## MgNb2O6 (space group Pbcn), interstitial H
r²SCAN with HSE06 band edges results
E(+1/0) - E_VBM: 4.21 eV
E_CBM - E(+1/0): 0.99 eV
E(0/-1) - E_VBM: 5.03 eV
E_CBM - E(0/-1): 0.17 eV

## Ca3Al2As4 (calcium aluminum arsenide) (space group #15), substitutional vanadium impurity at the Al site
HSE06 results
E(0/-1) - E_VBM: 0.95 eV
E_CBM - E(0/-1): 0.78 eV
E(-1/-2) - E_VBM: 1.69 eV
E_CBM - E(-1/-2): 0.04 eV

## perovskite yttrium orthoscandate, Sc monovacancy
r²SCAN with HSE06 band edges results
remark: further charges may be stable
E(+1/-2) - E_VBM: 1.22 eV
E_CBM - E(+1/-2): 5.11 eV
E(-2/-3) - E_VBM: 1.39 eV
E_CBM - E(-2/-3): 4.94 eV

## anatase TiO2 (space group I41/amd), Mg on Ti's site
r2SCAN results
remark: the host may rearrange around Mg_Ti(+1)
E(+1/0) - E_VBM: 0.10 eV

## beta-gallia (space group #12), substitutional Ge impurity at the Ga site adjacent to a substitutional Mg impurity at the Ga site
PBE0 results
E(+1/0) - E_VBM: 0.85 eV

## YSc2N3 (space group P-3m1), interstitial N
r²SCAN with HSE06 band edges results
remark: further charges may be stable
E(0/-1) - E_VBM: 0.84 eV

## Al1 N1 O1 Zn1 (space group #26), N monovacancy
HSE06 results
remark: further charges may be stable
E(+3/+1) - E_VBM: 0.56 eV
E_CBM - E(+3/+1): 2.88 eV
E(+1/0) - E_VBM: 3.36 eV
E_CBM - E(+1/0): 0.09 eV

## Ag3Cu3P2S8 (space group P1), Cl on S's site, site 1a at 0.4 0.5 0.78
HSE06 results
remark: further charges may be stable
E(+1/-1) - E_VBM: 1.14 eV
E_CBM - E(+1/-1): 1.20 eV

## glassy tantalum-oxygen (28.6 at.% Ta and 71.4 at.% O), substitutional C impurity at the O site, avg. over sites
r2SCAN results
remark: the same calculation in HSE06 failed its lab check; a learned potential made the glass
E(+2/+1) - E_VBM: 2.57 eV
E(+1/0) - E_VBM: 2.56 eV
E(0/-1) - E_VBM: 2.81 eV
E(-1/-2) - E_VBM: 2.35 eV
E(+2/0) - E_VBM: 2.56 eV
E(+1/-1) - E_VBM: 2.69 eV

## perovskite potassium magnesium trifluoride (space group #221), substitutional Li impurity at the Mg site
HSE06 results
remark: further charges may be stable
E(0/-1) - E_VBM: 0.78 eV
E_CBM - E(0/-1): 8.82 eV

## NaBr·2H2O (space group #14), H monovacancy, on the 4e position, fractional coordinates 0.37, 0.51, 0.24
HSE06 results
E(+1/0) - E_VBM: 1.66 eV
E_CBM - E(+1/0): 4.08 eV
E(0/-1) - E_VBM: 2.05 eV
E_CBM - E(0/-1): 3.69 eV

## CuAu-type InGaAs2, substitutional Sn impurity at the In site adjacent to a Ga monovacancy, chemically ordered alloy
HSE06 results
remark: Sn_In–v_Ga can rearrange into a lower defect
E(-1/-2) - E_VBM: 0.33 eV
E_CBM - E(-1/-2): 0.29 eV